DFT results

Task: estimate the PBEsol+DMFT result for TaCoSe5 (space group Cmcm).
Answer: electronic heat capacity coefficient γ 10.094 mJ/(mol K²)

Task: estimate the PBEsol+DMFT result for TiMoSi (space group Pnma).
Answer: electronic heat capacity coefficient γ 4.587 mJ/(mol K²)

Q: What does PBEsol+DMFT give for Ti2ZnN (space group P6_3/mmc)?
A: The electronic heat capacity coefficient γ is 5.800 mJ/(mol K²).

Task: estimate the PBEsol+DMFT result for tetragonal Fe2B (space group I4/mcm).
Answer: electronic heat capacity coefficient γ 44.52 mJ/(mol K²)
Measurements on it find a Sommerfeld coefficient of 10.641 mJ/(mol K²).